[r2SCAN] FeNi₂ in I4₁/amd, #141: nearest-neighbour bond length d(Fe–Ni) = 2.47 Å, shortest Ni–Ni distance = 2.49 Å
[r2SCAN] AlPO₄ in C2, #5: nearest-neighbour bond length d(P–O) = 1.52 Å, nearest-neighbour bond length d(Al–O) = 1.73 Å
[r2SCAN+rVV10] ordered Ba₀.₅Ca₀.₅InI₃ in R3, #146: nearest-neighbour bond length d(Ca–I) = 3.11 Å, nearest-neighbour bond length d(Ba–I) = 3.39 Å, nearest-neighbour bond length d(In–I) = 3.43 Å
[r2SCAN+rVV10] PbGa₂Se₂S₂ in Cccm, #66: nearest-neighbour bond length d(Ga–S) = 2.27 Å, nearest-neighbour bond length d(Ga–Se) = 2.42 Å, nearest-neighbour bond length d(Pb–S) = 3.15 Å
[r2SCAN] Y₅Mg in P4/mmm, #123: nearest-neighbour bond length d(Y–Mg) = 3.31 Å, shortest Y–Y distance = 3.54 Å
[r2SCAN] Li₈NpSe₆ in R3̄, #148: nearest-neighbour bond length d(Li–Se) = 2.52 Å, nearest-neighbour bond length d(Np–Se) = 2.83 Å
[r2SCAN] LiScNiGe in F-43m: nearest-neighbour bond length d(Li–Ge) = 2.60 Å, nearest-neighbour bond length d(Li–Sc) = 2.60 Å, nearest-neighbour bond length d(Sc–Ni) = 2.60 Å
[r2SCAN] Ba₄PtAg in P4/mmm, #123: nearest-neighbour bond length d(Ba–Pt) = 3.34 Å, nearest-neighbour bond length d(Ba–Ag) = 3.47 Å
[r2SCAN] PtAu2Zn in P4mm: nearest-neighbour bond length d(Pt–Zn) = 2.60 Å, nearest-neighbour bond length d(Au–Zn) = 2.76 Å, shortest Au–Au distance = 2.88 Å
[r2SCAN] K₂CuF₄ in I4/mmm, #139: nearest-neighbour bond length d(Cu–F) = 1.92 Å, nearest-neighbour bond length d(K–F) = 2.62 Å
[r2SCAN+U] Rb8Fe2O7 in P21/c: nearest-neighbour bond length d(Fe–O) = 1.89 Å, nearest-neighbour bond length d(Rb–O) = 2.71 Å
[r2SCAN] LaRuGa6 in P4/mmm: shortest Ga–Ga distance = 2.42 Å, nearest-neighbour bond length d(Ru–Ga) = 2.54 Å, nearest-neighbour bond length d(La–Ga) = 3.27 Å